{"compound": "delafossite silver aluminium oxide", "space_group": "R-3m", "system": "(10-10) biaxial strain, ε = -0.75%", "method": "PBEsol on HSE06 bands+SOC", "electron mobility at 300 K (mean over directions) [cm²/(V s)]": 95.12, "electron mobility at 300 K (in the strained plane, on average) [cm²/(V s)]": 113.9, "electron mobility at 300 K (normal to the strained plane) [cm²/(V s)]": 57.58}
{"compound": "AlB3N4", "space_group": "P-43m", "system": "ε_[110] = -1%, uniaxial", "method": "PBEsol on HSE06 bands+SOC", "electron mobility at 300 K (mean over directions) [cm²/(V s)]": 829.5, "electron mobility at 300 K (along the stress) [cm²/(V s)]": 693.8, "electron mobility at 300 K (across the stress, on average) [cm²/(V s)]": 897.4, "hole mobility at 300 K (mean over directions) [cm²/(V s)]": 215.3, "hole mobility at 300 K (along the stress) [cm²/(V s)]": 392.4, "hole mobility at 300 K (across the stress, on average) [cm²/(V s)]": 126.8}
{"compound": "CuPt-ordered AlGaAs2", "system": "(0001) biaxial strain, ε = -0.75%", "method": "PBEsol on HSE06 bands+SOC", "electron mobility at 300 K (mean over directions) [cm²/(V s)]": 2985, "electron mobility at 300 K (in the strained plane, on average) [cm²/(V s)]": 3258, "electron mobility at 300 K (normal to the strained plane) [cm²/(V s)]": 2438, "hole mobility at 300 K (mean over directions) [cm²/(V s)]": 360.0, "hole mobility at 300 K (in the strained plane, on average) [cm²/(V s)]": 464.1, "hole mobility at 300 K (normal to the strained plane) [cm²/(V s)]": 151.8}